First-principles data

crystal  space group  functional  unit cell volume [Å³]  number of atoms in the cell
trigonal PtIr2  P-3m1  GGA-PBEsol  43.18  3